crystal  symmetry  method  remark  result
Hg2Zn8S2Te5Se3  C2  DFT-PBEsol  -  cell volume 1023 Å³; number of atoms in the cell 40; volume per atom 25.57 Å³
PaCoSbAs  P4/nmm  DFT-PBE  -  volume of the unit cell 159.4 Å³; number of formula units Z 2
monoclinic Li3SbSe3S  No. 8  PET-MAD-S 1.6 (machine-learned potential)  -  unit cell volume 388.4 Å³; number of atoms in the cell 16
rhombohedral InGaZnO4  No. 160  DFT-r2SCAN  -  unit cell volume (hexagonal axes, 21 atoms) 244.5 Å³
cubic SiGe7  No. 215  GFN1-xTB (tight binding)  -  volume of the unit cell (8 atoms) 192.2 Å³
cubic Hf2MoCu  No. 225  DFT-r2SCAN  -  unit cell volume 278.6 Å³; number of atoms in the cell 16
trigonal BaPdSbO6  No. 149  MACE-MPA-0 (machine-learned potential)  -  volume of the unit cell 146.1 Å³; number of atoms in the cell 9
TiSSe  Cm  DFT-PBEsol  -  unit cell volume 476.1 Å³; number of formula units Z 8
tetragonal Ra4PbSe5  No. 79  r²SCAN+rVV10  -  cell volume 751.8 Å³; number of atoms in the cell 20
Hf4TiN5  R-3m  DFT-r2SCAN  -  volume of the unit cell (hexagonal axes) 335.7 Å³; number of formula units Z 3
InAlTe3  Cmc21  SevenNet-l3i5+D3(BJ) (machine-learned potential)  -  unit-cell volume 631.8 Å³; number of atoms in the cell 20; volume per atom 31.59 Å³
tetragonal MnGaGe  No. 139  DFT-r2SCAN  -  conventional cell volume 189.2 Å³; number of atoms in the cell 12
cubic BiMg2O4  No. 227  DFT-r2SCAN  -  unit-cell volume (Z = 8) 689.9 Å³
In3Ga2P2Sb3  R3m  PET-OMAD-S+D3(BJ) (machine-learned potential)  -  cell volume (hexagonal axes) 823.6 Å³; number of formula units Z 3
trigonal K2NbCl6  No. 164  r²SCAN+SOC  -  cell volume (Z = 1) 240.9 Å³
LiAgZnSiSe4  I-4  DFT-r2SCAN  -  unit-cell volume 372.3 Å³; number of atoms in the cell 16
zinc-blende HgTe  -  PET-MAD-S 1.6 (machine-learned potential)  -  unit cell volume 284.7 Å³; number of formula units Z 4; volume per atom 35.58 Å³
orthorhombic HoTe3  No. 63  r²SCAN+rVV10  -  cell volume V (16 atoms) 473.3 Å³
orthorhombic AlTaO4  No. 36  DFT-PBEsol  -  conventional cell volume (Z = 4) 284.4 Å³
Hf6MnAs2  P-62m  MACE-MPA-0 (machine-learned potential)  -  volume of the unit cell 169.7 Å³; number of formula units Z 1
C15 LaNi2  No. 227  HSEsol  -  unit cell volume (Z = 8) 377.4 Å³
tetragonal Ta2AuAl  No. 123  rVV10  -  volume of the unit cell 69.81 Å³; number of atoms in the cell 4
rhombohedral Ba3TaNbO8  No. 160  MACE-MPA-0 (machine-learned potential)  -  unit-cell volume (hexagonal axes) 718.8 Å³; number of atoms in the cell 39
rhombohedral AuSb3  No. 166  r²SCAN+rVV10  -  volume of the unit cell (hexagonal axes, 12 atoms) 306.2 Å³
trigonal Co3Ni5Si4  No. 156  SevenNet-l3i5 (machine-learned potential)  -  unit cell volume (Z = 1) 130.7 Å³
monoclinic Ni2GaS3  No. 9  DFT-r2SCAN  -  unit cell volume 424.8 Å³; number of formula units Z 4; volume per atom 17.70 Å³
CoCuIn2  P4/mmm  DFT-PBEsol  not the ground state  unit cell volume 61.86 Å³; number of formula units Z 1
orthorhombic FeAl  No. 63  PET-OMat-S (machine-learned potential)  -  unit-cell volume (Z = 4) 102.4 Å³
cubic IrTeBr  No. 216  r²SCAN+D4  -  cell volume V 1307 Å³; number of atoms in the cell 48; volume per atom 27.22 Å³
tetragonal SnGe2Si5  No. 121  DFT-r2SCAN  -  unit cell volume 357.0 Å³; number of atoms in the cell 16
tetragonal CuAl3N2S2  No. 115  HISS  -  conventional cell volume (8 atoms) 110.8 Å³; volume per atom 13.85 Å³
monoclinic NiAg3  No. 12  DFT-HSE06  doubtful  cell volume (8 atoms) 131.8 Å³; volume per atom 16.48 Å³